DFT results

| Compound | Symmetry | System | Functional | Remark | Result |
|---|---|---|---|---|---|
| CoO8Rh2Te | Cmmm | - | r2SCAN+U | - | mean Bader charge on cobalt atoms 1.62 e; mean Bader charge on rhodium atoms 1.65 e; mean Bader charge on tellurium atoms 3.38 e; mean Bader charge on oxygen atoms -1.04 e |
| Ni2In-type Rb2S | - | - | r2SCAN+rVV10 | - | K/G 2.18; compressional wave velocity 3.16 km s⁻¹; shear wave velocity 1.69 km s⁻¹; average speed of sound 1.88 km s⁻¹; θ_D 177 K; κ_ph,min 0.36 W m⁻¹ K⁻¹ |
| GeLa4P2 | Cmcm | - | r2SCAN+rVV10 | - | E_coh per atom 5.35 eV per atom; crystal density 5.47 g/cm^3 |
| CHfNTi | Pmma | - | HSE06 | - | DOS within ~0.2 eV of E_F 0.330 states/eV per atom |
| HfZrO4 | Cmmm | Cu on Hf's site | HSE06 | - | E_ZPL (hole capture, initial charge -3) 3.67 eV; Franck–Condon relaxation energy on hole trapping by the -3 charge state 1.10 eV; mean phonon energy ħω for hole capture at q = -3 68 meV; lower limit on the Huang–Rhys factor for hole capture by a center of charge -3 16.1; classical hole capture barrier (q = -3) 1.49 eV; emission peak energy for radiative hole capture in charge state -3 2.56 eV |
| ordered K0.5Na0.5CaClBr2 | Amm2 | - | r2SCAN | without LO-TO splitting | maximum zone-center phonon frequency (no LO-TO splitting) 237 cm⁻¹ |
| C2H8NCl | P21/m | - | r2SCAN+rVV10 | - | elastic tensor component C11 20.1 GPa; elastic tensor component C12 7.4 GPa; elastic tensor component C13 10.9 GPa; elastic tensor component C22 35.7 GPa; elastic tensor component C23 12.1 GPa; elastic tensor component C33 24.6 GPa |
| Sb3ZnZr2 | P-4m2 | - | r2SCAN | - | G-modulus 54 GPa; Young's modulus of elasticity 135 GPa |
| ordered Y3SiTe1.5S0.5 | C2/m | - | r2SCAN+rVV10 | - | elastic tensor component C11 162 GPa; elastic tensor component C12 23.7 GPa; elastic tensor component C13 29.9 GPa; elastic tensor component C22 130 GPa; elastic tensor component C23 60.8 GPa; elastic tensor component C33 123 GPa |
| Al2CaMg2 | I4/mmm | - | r2SCAN | - | volume per atom 24.1 Å³ per atom |
| Zn3GaAl | P63mc | - | r2SCAN | - | absorptive part of the interband relative permittivity at 0.5 eV 157; absorptive part of the interband relative permittivity at 0.75 eV 129; absorptive part of the interband relative permittivity at 1 eV 121; absorptive part of the interband relative permittivity at 1.25 eV 107; absorptive part of the interband relative permittivity at 1.5 eV 54; absorptive part of the interband relative permittivity at 2 eV 17 |
| orthorhombic P2O5(100) on cubic ZnSe(110) | - | - | r2SCAN+rVV10 | - | ideal work of separation (W_sep) 0.183 J/m^2; minimum interfacial distance 2.28 Å; interfacial dipole shift -0.226 eV |
| BrSSb (2 0 1) | Pnma | - | r2SCAN+rVV10 | - | surface energy 0.23 J/m^2 |
| AgRb5Sb2 | R-3m | neutral Ag vacancy (VAg), 32-atom cell | MS1 | - | total spin moment per cell 0.999 μ_B; largest atomic spin magnetic moment 0.145 μ_B |
| Cu2CdGeSe2S2 | C2 | F on Se's site | r2SCAN with HSE06 band edges | - | (+/-) level relative to the valence band maximum 0.92 eV; (+/-) level's depth below the conduction band minimum 0.28 eV |
| ordered Ba0.5Sr0.5Cu | P63mc | - | r2SCAN+rVV10 | - | mean atoms-in-molecules (AIM) basin volume for Ba 40.1 Å3; mean atoms-in-molecules (AIM) basin volume for Sr 39.1 Å3; mean atoms-in-molecules (AIM) basin volume for Cu 25.6 Å3 |